{"formula": "BiHfIrO6", "sg": "P-31c, #163", "case": "Mössbauer hyperfine parameters of 193Ir", "xc": "r²SCAN", "isomer shift at Ir nuclei with respect to a metallic Ir absorber [mm/s]": -0.36}
{"formula": "Nb2Fe3Ir", "sg": "R-3m, #166", "case": "Mössbauer hyperfine parameters of 193Ir", "xc": "r²SCAN", "isomer shift at Ir nuclei with respect to a metallic Ir absorber [mm/s]": 1.87}
{"formula": "VRu3Ir", "sg": "P21/m, #11", "case": "Mössbauer hyperfine parameters of 193Ir", "xc": "r²SCAN", "isomer shift at Ir nuclei with respect to a metallic Ir absorber [mm/s]": 1.31}
{"formula": "Sr6IrAu", "sg": "C2/m", "case": "193Ir Mössbauer spectrum", "xc": "r2SCAN+rVV10", "isomer shift at Ir nuclei with respect to a metallic Ir absorber [mm/s]": 2.86}
{"formula": "Y3IrPd2Sn3", "sg": "P-62m, #189", "case": "Mössbauer hyperfine parameters of 193Ir", "xc": "r²SCAN", "isomer shift at Ir nuclei with respect to a metallic Ir absorber [mm/s]": 0.15}
{"formula": "Sc4NiIr2Zn", "sg": "R-3m, #166", "case": "Mössbauer hyperfine parameters of 193Ir", "xc": "r²SCAN", "isomer shift at Ir nuclei with respect to a metallic Ir absorber [mm/s]": 2.08}
{"formula": "Ca2RuIrO6", "sg": "C2/m, #12", "case": "Mössbauer hyperfine parameters of 193Ir", "xc": "r²SCAN", "isomer shift at Ir nuclei with respect to a metallic Ir absorber [mm/s]": -0.75}
{"formula": "BaFeIrO6", "sg": "P312, #149", "case": "Mössbauer hyperfine parameters of 193Ir", "xc": "r²SCAN", "isomer shift at Ir nuclei with respect to a metallic Ir absorber [mm/s]": 1.15}
{"formula": "MgIrSn3", "sg": "C2/m", "case": "193Ir Mössbauer spectrum", "xc": "r²SCAN", "isomer shift at Ir nuclei with respect to a metallic Ir absorber [mm/s]": -0.06}
{"formula": "Sc4RhIr2Ga", "sg": "R-3m, #166", "case": "Mössbauer hyperfine parameters of 193Ir", "xc": "r²SCAN", "isomer shift at Ir nuclei with respect to a metallic Ir absorber [mm/s]": 1.63}
{"formula": "NaIrH2Cl8", "sg": "C2/m, #12", "case": "Mössbauer hyperfine parameters of 193Ir", "xc": "r2SCAN+rVV10", "isomer shift at Ir nuclei with respect to a metallic Ir absorber [mm/s]": -0.31}
{"formula": "NbCo2Ir", "sg": "P4/mmm, #123", "case": "Mössbauer hyperfine parameters of 193Ir", "xc": "r²SCAN", "isomer shift at Ir nuclei with respect to a metallic Ir absorber [mm/s]": 1.45}